| Compound | Space group | System | Functional | Result |
|---|---|---|---|---|
| tetragonal LaNbO4 | - | Mg-for-La substitution, under the most favorable growth conditions for the defect | r²SCAN with HSE06 band edges | formation energy E_f of the defect with charge +2 for a Fermi level at the top of the valence band 0.82 eV; formation energy E_f of the defect with charge +1 for a Fermi level at the top of the valence band 1.88 eV; formation energy E_f of the defect with charge -1 for a Fermi level at the top of the valence band 4.21 eV |
| BiP2S7Tl | No. 14 | - | r2SCAN | convex hull distance ΔE_hull 0.0 meV per atom; crystal binding energy relative to isolated atoms 3.30 eV/atom; ρ_calc 4.21 g cm⁻³; SOC-corrected formation energy -0.363 eV/atom |
| In(101) on ZnO(10−10) (wurtzite structure) | - | - | r²SCAN+rVV10 | interface spacing 2.21 Å |
| potassium osmium chloride KOsCl6 | No. 15 | - | r²SCAN+rVV10 | hole effective mass at 22° from the normal to the bc plane 2.9 m₀; hole effective mass along b 5.6 m₀; hole effective mass mh* at 18° to the [10−1] axis 7.5 m₀ |